First-principles data

Compound, Space group, Functional, Result
monoclinic Pu2RbCs3Br9, C2/m, r2SCAN+U, unit cell volume (Z = 2) 1350 Å³
tetragonal AlCuRu, I4mm, PET-OMat-S (machine-learned potential), unit cell volume 79.33 Å³; number of formula units Z 2
Nb4W5, I4/mmm, PET-OMAD-S (machine-learned potential), unit cell volume (18 atoms) 296.0 Å³; volume per atom 16.44 Å³
orthorhombic Cr4NbTaC4N2, Imm2, HSE06, unit cell volume 215.1 Å³; number of formula units Z 2; volume per atom 8.960 Å³
ZnCd2S3, Cmc21, PET-OMAD-S+D3(BJ) (machine-learned potential), unit cell volume (24 atoms) 529.8 Å³
tetragonal SnVZr, P4/nmm, r2SCAN, unit cell volume (Z = 2) 117.2 Å³
tetragonal PbCu2CaSe4, I-4, PBEsol, unit cell volume 419.7 Å³; number of formula units Z 2
orthorhombic Al2ZnNiIr2Ta3, Amm2, LDA, unit cell volume (Z = 2) 261.2 Å³; volume per atom 14.51 Å³